1. Zn(CrxFe1−x)2O4 (x = 0.75) [Fd-3m, no. 227], statistically disordered mixed crystal: r2SCAN+U mean magnitude of ms(Cr) inside atomic spheres 2.43 μB, mean magnitude of ms(Fe) inside atomic spheres 3.99 μB
2. La3Ir0.25Nb0.75O7 [Cmcm, no. 63], statistically disordered mixed crystal: r2SCAN mean magnitude of ms(Ir) inside atomic spheres 0.79 μB
3. Ta2V0.25Co0.75O6 [P42/mnm, no. 136], statistically disordered mixed crystal: r2SCAN+U mean magnitude of ms(Co) inside atomic spheres 2.62 μB, mean magnitude of ms(V) inside atomic spheres 2.14 μB
4. MoxZr1−xSe2 (x = 0.65) [R3m, no. 160], statistically disordered mixed crystal: r2SCAN+rVV10 mean magnitude of ms(Mo) inside atomic spheres 0.19 μB
5. BaZrxNb1−xO3 (x = 0.75) [Pm-3m, no. 221], statistically disordered mixed crystal: r2SCAN mean magnitude of ms(Nb) inside atomic spheres 0.25 μB
6. Co2Mn0.75Ti0.25Sn [Fm-3m], random alloy: r2SCAN mean magnitude of ms(Co) inside atomic spheres 1.07 μB, mean magnitude of ms(Mn) inside atomic spheres 3.46 μB, mean magnitude of ms(Ti) inside atomic spheres 0.44 μB
7. Zn(VxCr1−x)2O4 (x = 0.25) [Fd-3m, no. 227], statistically disordered mixed crystal: r2SCAN+U mean magnitude of ms(Cr) inside atomic spheres 2.43 μB, mean magnitude of ms(V) inside atomic spheres 1.51 μB
8. Fe0.5Co0.5Sn2 [I4/mcm], random alloy: r2SCAN mean magnitude of ms(Co) inside atomic spheres 0.74 μB, mean magnitude of ms(Fe) inside atomic spheres 2.47 μB